First-principles data

According to GFN1-xTB (tight binding), Cu8Al (#139) (remark: without LO-TO splitting) has a highest-frequency Γ mode without LO–TO splitting of 162 cm^-1.
According to r2SCAN, L12 YPd3 has a bulk modulus B_0 of 138 GPa.
At the PBEsol level, Rh3PtGa2 (#164) (at the lattice parameters of Rh3NiGa2) shows a lowest zone-centre optic mode frequency (negative when imaginary) of 113.2 cm^-1.
According to r2SCAN, Ti6NiPt5 (#12) has a mean net atomic charge of Ti from Bader analysis of 1.37 e, a mean net atomic charge of Ni from Bader analysis of -0.72 e and a mean net atomic charge of Pt from Bader analysis of -1.50 e.
According to r2SCAN + spin-orbit coupling, Sr5CaBr12 (C2/m) has an energy separation of the spin-split valence bands of 0.00 meV, a k-linear spin-splitting coefficient of the valence band of 0.00 eV Å, a spin splitting of the conduction band of 0.00 meV and a CB spin-splitting coefficient α of 0.00 eV Å.
At the r2SCAN level, Cu2ZnO4 (#88) shows a size of the Zn NMR quadrupolar coupling C_Q of 5.01 MHz, a Zn NQR frequency ν_NQR (highest line) of 1.50 MHz, a V_zz(O) of -12.6 ×10²¹ V/m², an O quadrupolar asymmetry parameter η_Q of 0.21, a size of the O NMR quadrupolar coupling C_Q of 7.78 MHz and an O NQR frequency ν_NQR (highest line) of 2.31 MHz.
According to Boltzmann equation in r2SCAN+U, V2SiO4 (Pmma) has a coherence fraction κ_C/κ_L at 300 K (r2SCAN+U, BTE) of 1.06 % and a mean relative phonon linewidth at 300 K (BTE, r2SCAN+U) of 0.71 %.
At the HSE06 level, a vanadium-site vacancy in AgMgVO4 (#62) (remark: further charges may be stable) shows a transition level ε(2+/-) measured from the VBM of 1.19 eV, a transition level ε(2+/-) measured down from the CBM of 2.63 eV, a transition level ε(-/2-) measured from the VBM of 1.65 eV, a transition level ε(-/2-) measured down from the CBM of 2.17 eV, a transition level ε(2-/4-) measured from the VBM of 2.28 eV and a transition level ε(2-/4-) measured down from the CBM of 1.54 eV.